Compound & Symmetry & Functional & Remark & Result \\
\hline
La$_{8}$CoIn$_{2}$ & C2/m, No. 12 & r2SCAN meta-GGA & - & cell volume V 687.1 Å³; number of atoms in the cell 22 \\
zinc-blende ZnS & F-43m & AFQMC & - & cell volume V (Z = 4) 156.8 Å³; volume per atom 19.60 Å³ \\
Sr4AgCu3 & Pmm2 & BEEF-vdW & - & cell volume V 242.9 Å³; number of atoms in the cell 8 \\
Sc$_{2}$Ga$_{2}$S & R$\bar{3}$m, No. 166 & r2SCAN meta-GGA & - & cell volume V (hexagonal axes, Z = 3) 303.0 Å³ \\
CoN & P63mc & DFT (PBEsol) & - & cell volume V 37.01 Å³; number of formula units Z 2; volume per atom 9.252 Å³ \\
Co$_{2}$RuSi$_{2}$ & Fmmm, No. 69 & r2SCAN meta-GGA & - & cell volume V 242.1 Å³; number of atoms in the cell 20 \\
IrBO$_{3}$ & R$\bar{3}$c, No. 167 & HSE06 hybrid DFT & - & cell volume V (hexagonal axes, 30 atoms) 275.8 Å³ \\
Ca$_{5}$V$_{2}$Bi$_{6}$ & Pbam, No. 55 & DFT (PBE) & - & cell volume V 819.5 Å³; number of formula units Z 2 \\
LiTlCuBr4 & P-1 & r²SCAN+U+rVV10 & - & cell volume V (Z = 2) 396.9 Å³ \\
copper manganese tin sulfide & Fmm2, No. 42 & MACE-MPA-0 (machine-learned potential) & - & cell volume V 659.1 Å³; number of atoms in the cell 32; volume per atom 20.60 Å³ \\
rock-salt HfN & Fm-3m & r2SCAN meta-GGA & - & cell volume V (8 atoms) 92.97 Å³ \\
Cd$_{3}$MoN$_{4}$ & Pmn2$_{1}$, No. 31 & DFT (PBEsol) & - & cell volume V (Z = 2) 239.0 Å³ \\
LaPtSn & P$\bar{6}$2m, No. 189 & PET-OMat-S (machine-learned potential) & - & cell volume V 217.7 Å³; number of formula units Z 3; volume per atom 24.19 Å³ \\
LuAuSn & P63mc & WC & - & cell volume V 133.6 Å³; number of formula units Z 2 \\
Au$_{2}$O$_{3}$Se$_{3}$S & P1, No. 1 & r²SCAN+rVV10 & - & cell volume V 1231 Å³; number of atoms in the cell 63 \\
GdGa$_{6}$ & P4/nbm, No. 125 & r2SCAN meta-GGA & - & cell volume V 266.8 Å³; number of atoms in the cell 14; volume per atom 19.06 Å³ \\
VSi & Pnma, No. 62 & MACE-MPA-0 (machine-learned potential) & doubtful: it relaxed to a cell whose proportions differ from the given one's by over 8% & cell volume V 101.8 Å³; number of atoms in the cell 8 \\
LuPdAu$_{3}$ & Cm, No. 8 & r2SCAN meta-GGA & - & cell volume V (Z = 2) 180.4 Å³ \\
Ba$_{3}$Ti$_{3}$O$_{8}$ & Cmmm, No. 65 & r2SCAN meta-GGA & - & cell volume V (28 atoms) 384.2 Å³ \\
NaRhSe$_{2}$ & R$\bar{3}$m, No. 166 & DFT (PBEsol) & - & cell volume V (hexagonal axes) 241.0 Å³; number of atoms in the cell 12 \\
ZrCBr & C2/m & r²SCAN+rVV10 & - & cell volume V 225.2 Å³; number of formula units Z 4 \\
ordered Sc$_{0.625}$Al$_{0.375}$N & Immm, No. 71 & PET-OMAD-S (machine-learned potential) & - & cell volume V (32 atoms) 326.7 Å³ \\
ScTi$_{4}$N$_{5}$ & Immm, No. 71 & r2SCAN meta-GGA & - & cell volume V 196.0 Å³; number of formula units Z 2 \\
magnesium monoxide & Fm$\bar{3}$m, No. 225 & PBEsol+D3(BJ) & - & cell volume V (Z = 4) 74.17 Å³ \\